Computed values

[r²SCAN+rVV10] (C₆H₆O₂)(C₁₀H₂N₄) [P1̄]: shear modulus = 4.2 GPa, Young's modulus = 11.5 GPa, Poisson ratio = 0.36, density = 1.50 g/cm³, hydrostatic bulk modulus = 12.9 GPa, universal anisotropy index = 11